Crystal	Space group	Functional	n_max − n_min	Refractive index n
Bi17 O34 W3	No. 1	HSE06, on the structure from r2SCAN+U, of the electrons alone, at long wavelengths	0.083	2.290